formula  symmetry  functional  result
trigonal Nb4BPS2  P-3m1  DFT (PBE)  cell volume V (8 atoms) 120.4 Å³; volume per atom 15.05 Å³
triclinic In2GaAlN2P2  P1  DFT (r2SCAN)  cell volume V 280.7 Å³; number of formula units Z 2
orthorhombic KScHf2O6  Amm2  MACE-MPA-0+D3(BJ) (machine-learned potential)  cell volume V 276.2 Å³; number of atoms in the cell 20; volume per atom 13.81 Å³
orthorhombic TlPbI3  Cmcm  DFT (PBEsol)  cell volume V 792.8 Å³; number of formula units Z 4; volume per atom 39.64 Å³
cubic HgI  F-43m  rev-vdW-DF2  cell volume V 374.1 Å³; number of atoms in the cell 8
monoclinic TaWO5  C2/c  r2SCAN+U  cell volume V (Z = 4) 340.5 Å³
monoclinic PtNi6  C2/m  MEAM (force field)  cell volume V (14 atoms) 162.3 Å³
monoclinic Hg4Se2STe  Pm  DFT (r2SCAN)  cell volume V 240.7 Å³; number of formula units Z 1
cubic Fe2WSi  Fm-3m  DFT (r2SCAN)  cell volume V (Z = 4) 193.8 Å³
monoclinic Y2CoGe2  C2/m  DFT (r2SCAN)  cell volume V 396.4 Å³; number of formula units Z 4; volume per atom 19.82 Å³
tetragonal ordered Ni2Ge0.5Si0.5  P4/mmm  r2SCAN+rVV10  cell volume V 75.30 Å³; number of atoms in the cell 6
hexagonal MgCu6Zn6  P6/mmm  DFT (PBEsol)  cell volume V (13 atoms) 174.1 Å³